First-principles data

At the PBEsol level, cubic RbK3Cs4Te4 (No. 215) shows a unit cell volume of 620.4 Å³ and a number of formula units Z of 1.
At the HISS+SOC level, tetragonal NiTiSb (No. 129) shows a cell volume of 96.95 Å³ and a number of atoms in the cell of 6.
According to r²SCAN, tetragonal InZn2Ti (No. 123) has a conventional cell volume of 65.88 Å³, a number of atoms in the cell of 4 and a volume per atom of 16.47 Å³.
At the PBEsol level, monoclinic TiLa2FeO6 (No. 14) shows a volume of the conventional unit cell of 241.3 Å³ and a number of atoms in the cell of 20.
According to r²SCAN, monoclinic Cr2CaO6 (No. 12) has a cell volume of 255.6 Å³, a number of formula units Z of 2 and a volume per atom of 14.20 Å³.
At the HSE06 level, orthorhombic SrO3 (No. 41) shows a unit cell volume (Z = 4) of 231.8 Å³ and a volume per atom of 14.49 Å³.
At the SevenNet-l3i5+D3(BJ) (machine-learned potential) level, monoclinic GaSeBr7 (No. 7) shows a unit cell volume (18 atoms) of 606.0 Å³.
At the MACE-MPA-0 (machine-learned potential) level, monoclinic NbZr2CN2 (No. 6) shows a unit cell volume (Z = 1) of 77.21 Å³.
According to r²SCAN, triclinic CaGe2O5 has a conventional cell volume (Z = 2) of 182.4 Å³.
According to r²SCAN, orthorhombic Tc2CrV2Ti (No. 65) has a cell volume V of 165.7 Å³ and a number of formula units Z of 2.
According to r²SCAN, trigonal Au2Pd2Mo (No. 164) has a conventional cell volume (Z = 1) of 80.45 Å³.
At the MS1 level, monoclinic Bi2Te2Se (No. 11) shows a cell volume V (Z = 2) of 333.3 Å³.